Calculated properties

BaFMnP (space group P4/nmm) by r2SCAN → nearest neighbours (Mn–P) 2.48 Å, nearest neighbours (Ba–F) 2.62 Å
ScTi₂O₅ (scandium titanium oxide) (space group Cc) by r2SCAN+U → nearest neighbours (Ti–O) 1.82 Å, nearest neighbours (Sc–O) 2.05 Å
HLaS (space group P6₃/mmc) by r2SCAN → nearest neighbours (La–H) 2.34 Å, nearest neighbours (La–S) 3.02 Å
Y4Sb3P (space group Cmmm) by r2SCAN+rVV10 → nearest neighbours (Y–P) 2.92 Å, nearest neighbours (Y–Sb) 3.03 Å
BiIrTe (bismuth iridium telluride) (space group P2₁/c) by r2SCAN+rVV10 → nearest neighbours (Ir–Te) 2.64 Å, nearest neighbours (Bi–Ir) 2.71 Å
HfNiAl₂ intermetallic (space group Cmcm) by r2SCAN → nearest neighbours (Ni–Al) 2.39 Å, nearest neighbours (Hf–Ni) 2.60 Å
Mg5Sb3 (space group Cm) by r2SCAN+rVV10 → nearest neighbours (Mg–Sb) 2.81 Å, nearest neighbours (Mg–Mg) 2.84 Å
HfRhPt₆ intermetallic (space group P4/mmm) by r2SCAN → nearest neighbours (Pt–Pt) 2.78 Å, nearest neighbours (Hf–Pt) 2.80 Å, nearest neighbours (Rh–Pt) 2.80 Å
LaY₂ScS₄ (lanthanum yttrium scandium sulfide) (space group P2/m) by r2SCAN → nearest neighbours (Y–S) 2.71 Å, nearest neighbours (Sc–S) 2.72 Å, nearest neighbours (La–S) 2.85 Å
PaNpO4 (space group R-3m) by r2SCAN → nearest neighbours (Pa–O) 2.20 Å, nearest neighbours (Np–O) 2.43 Å
BaMg₂AgSi (barium magnesium silver silicide) (space group I4mm) by r2SCAN → nearest neighbours (Ag–Si) 2.68 Å, nearest neighbours (Mg–Si) 2.77 Å, nearest neighbours (Ba–Si) 3.49 Å
TlBa₂PuF₈ (thallium barium plutonium fluoride) (space group I4̄m2) by r2SCAN → nearest neighbours (Pu–F) 2.42 Å, nearest neighbours (Ba–F) 2.67 Å, nearest neighbours (Tl–F) 2.79 Å
Fe₂GeHMn (space group P4/mmm) by r2SCAN → nearest neighbours (Fe–H) 1.85 Å, nearest neighbours (Mn–H) 1.90 Å, nearest neighbours (Mn–Ge) 2.62 Å
KRbSe₄Te (space group Cm) by r2SCAN+rVV10 → nearest neighbours (Se–Se) 2.38 Å, nearest neighbours (Te–Se) 2.83 Å, nearest neighbours (K–Se) 3.40 Å, nearest neighbours (Rb–Se) 3.41 Å
Y₃AgIn₃ intermetallic (space group C2/m) by r2SCAN → nearest neighbours (Ag–In) 2.72 Å, nearest neighbours (In–In) 2.87 Å, nearest neighbours (Y–In) 3.15 Å
YPu₃O₈ (yttrium plutonium oxide) (space group R3̄m) by r2SCAN+U → nearest neighbours (Pu–O) 2.16 Å, nearest neighbours (Y–O) 2.37 Å
Li₆TeO₆ (lithium orthotellurate) (space group R3̄) by r2SCAN → nearest neighbours (Te–O) 1.93 Å, nearest neighbours (Li–O) 1.94 Å
La₂Pt₄InSb₃ (lanthanum platinum indium antimonide) (space group P4̄m2) by r2SCAN → nearest neighbours (Pt–Sb) 2.59 Å, nearest neighbours (Pt–In) 2.69 Å, nearest neighbours (La–Pt) 3.43 Å
Ca₄Ag₂ZnGa intermetallic (space group R3̄m) by r2SCAN → nearest neighbours (Ca–Ag) 3.16 Å, nearest neighbours (Ca–Ga) 3.16 Å, nearest neighbours (Ca–Zn) 3.18 Å
RbAuCl₄ (rubidium tetrachloroaurate) (space group C2/c) by r2SCAN+rVV10 → nearest neighbours (Au–Cl) 2.29 Å, nearest neighbours (Rb–Cl) 3.35 Å
MgZnSe2 (space group Pmc21) by r2SCAN+rVV10 → nearest neighbours (Zn–Se) 2.44 Å, nearest neighbours (Mg–Se) 2.55 Å
Co₄Ge₃PY₂ (space group P4mm) by r2SCAN → nearest neighbours (Co–P) 2.21 Å, nearest neighbours (Co–Ge) 2.31 Å, nearest neighbours (Y–Co) 3.00 Å, nearest neighbours (Y–Ge) 3.05 Å
Ag₂HgSeSiTe₃ (space group Cm) by r2SCAN+rVV10 → nearest neighbours (Si–Se) 2.25 Å, nearest neighbours (Si–Te) 2.54 Å, nearest neighbours (Ag–Se) 2.60 Å, nearest neighbours (Hg–Te) 2.79 Å
CsTb₂Ag₃Se₅ (cesium terbium silver selenide) (space group Cmcm) by r2SCAN+rVV10 → nearest neighbours (Ag–Se) 2.61 Å, nearest neighbours (Tb–Se) 2.85 Å, nearest neighbours (Cs–Se) 3.56 Å